Computed values

1. YC6 [P6_3/mmc]: GGA-PBEsol unit cell volume (Z = 2) 141.4 Å³
2. BaAuAlSi2 [Imm2]: r2SCAN meta-GGA cell volume V (10 atoms) 211.9 Å³
3. manganese mononitride (MnN) [I4/mmm]: GGA-PBEsol unit-cell volume (Z = 2) 34.00 Å³, volume per atom 8.500 Å³
4. CuAgIn2S4 [Ama2]: GGA-PBEsol cell volume 714.9 Å³, number of atoms in the cell 32, volume per atom 22.34 Å³
5. B1 cadmium oxide: GGA-PBE unit cell volume 109.4 Å³, number of atoms in the cell 8
6. CaAlBO4 [P2_1]: r2SCAN meta-GGA unit-cell volume 160.2 Å³, number of formula units Z 2
7. Mg2Sc6Fe3Co [I4mm]: GGA-PBEsol unit cell volume (24 atoms) 415.8 Å³, volume per atom 17.33 Å³
8. NaInRuH6 [P312]: DFT-LDA cell volume (Z = 1) 96.97 Å³
9. bismuth diselenide (BiSe2) [Ibam]: r2SCAN meta-GGA volume of the unit cell 678.0 Å³, number of atoms in the cell 24
10. HgCd2SSe2 [Cm]: PET-OMat-S (machine-learned potential) cell volume V (Z = 2) 346.9 Å³
11. GaAl2P3 [I-4m2]: DFT-LDA cell volume V (Z = 2) 241.1 Å³
12. BiAs [R3m]: GGA-PBE volume of the unit cell (hexagonal axes) 173.7 Å³, number of formula units Z 3
13. Ba4Nb5O11 [P4/mmm]: r2SCAN meta-GGA cell volume V 303.0 Å³, number of atoms in the cell 20
14. Na2Be(CO3)2 [C2]: r2SCAN meta-GGA unit-cell volume 253.9 Å³, number of formula units Z 2, volume per atom 11.54 Å³
15. Tl3P11 [Cm]: r2SCAN meta-GGA unit cell volume (28 atoms) 707.0 Å³
16. β-GaSe [P63/mmc]: DFT-LDA conventional cell volume (8 atoms) 190.4 Å³
17. cubic perovskite strontium titanate: GGA-PBE unit cell volume (Z = 1) 60.86 Å³
18. CrV2ScN [P4/mmm]: HSE06 hybrid DFT (remark: doubtful: the cells may be in different spin or electronic states, so their differences needn't come from the stated change) conventional cell volume (5 atoms) 62.37 Å³, volume per atom 12.47 Å³
19. matlockite-type bismuth oxybromide: GGA-PBE unit-cell volume (Z = 2) 147.4 Å³
20. TaSn2 [P6422]: GGA-PBEsol unit cell volume 181.8 Å³, number of atoms in the cell 9, volume per atom 20.20 Å³
21. Ag [Fm-3m]: r²SCAN+D3(BJ) unit cell volume 67.58 Å³, number of atoms in the cell 4
22. Cd2Hg2SSe3 [Amm2]: HSE06 hybrid DFT unit-cell volume 454.3 Å³, number of formula units Z 2
23. LiMg14Ga [Amm2]: SevenNet-0 (machine-learned potential) unit cell volume (Z = 2) 706.5 Å³
24. CdIn2GeO6 [R3]: PBE+D3 cell volume (hexagonal axes) 374.7 Å³, number of atoms in the cell 30
25. BaPdNiAl5 [Imm2]: GGA-PBEsol cell volume V 298.9 Å³, number of formula units Z 2
26. Fe3Ag [Pm-3m]: GGA-PBE volume of the conventional unit cell (Z = 1) 53.86 Å³
27. HfTi2C [Cmmm]: MACE-MPA-0 (machine-learned potential) volume of the unit cell (8 atoms) 124.4 Å³, volume per atom 15.55 Å³
28. Pt3AgCu4In4 [P3m1]: GGA-PBEsol unit cell volume (Z = 1) 189.6 Å³
29. Mg4CdHgS6 [P2/m]: MACE-MPA-0 (machine-learned potential) volume of the unit cell (12 atoms) 229.8 Å³
30. Sr3LuFeO6 [R-3c]: r²SCAN+U cell volume V (hexagonal axes, Z = 6) 932.6 Å³
31. ErFe2RhGe2 [Cmmm]: GGA-PBE cell volume V 186.8 Å³, number of atoms in the cell 12
32. Sn3Ge [Pmma]: r2SCAN meta-GGA conventional cell volume 256.6 Å³, number of formula units Z 2, volume per atom 32.07 Å³